Computed values

crystal	symmetry	theory	result
BaAg₃Al₂	Cmcm	r²SCAN	CIELAB lightness L* 78; a* 2; CIELAB b* 2; chroma in the CIE L*a*b* colour space 3
Hf₆FePt₂	Amm2	r²SCAN	enthalpy of formation -0.51 eV per atom
Bi₄InSe₇	P-3m1	PBEsol with spin–orbit coupling	temperature coefficient of resistivity at 300 K 0.34 % per K; specific electrical resistance at 77 K 190 micro-ohm cm; 300 K resistivity of a 8 nm line along the most conductive of the three axes 710 micro-ohm cm; current-weighted MFP at 300 K 1.0 nm; Drude relaxation time at 300 K 1.6 fs; electronic thermal conductivity LσT at 300 K (Wiedemann–Franz) 0.90 W/(m K)
MnV2F12	P21	r2SCAN+U+rVV10	interlayer sliding barrier 0.93 meV/Å²; sliding energy barrier (higher value if there are two interlayer gaps) 0.93 meV/Å²
nickel(II) selenide	R-3m	r2SCAN+rVV10	volume-specific absorption cross-section σ_abs/V of a small sphere in H₂O (400–700 nm) 34 μm²/μm³; volume-specific absorption cross-section σ_abs/V of a small sphere in H₂O (700–1350 nm) 7.8 μm²/μm³
PbYbF₆	C2/m	r²SCAN	net spin moment 0.12 Bohr magnetons per atom
Au₃TaTe₄	P-43m	r2SCAN+rVV10	E(VB) − E(VB−1) 0.00 eV
SrCuSb	I4₁md	r2SCAN+rVV10	CIELAB lightness L* 73; a* 1; CIELAB b* 6; chroma in the CIE L*a*b* colour space 6